Computed values

## monoclinic trifluoramine oxide [P2₁/c], (20-1) face
r2SCAN+rVV10 results
surface formation energy: 0.10 J m⁻²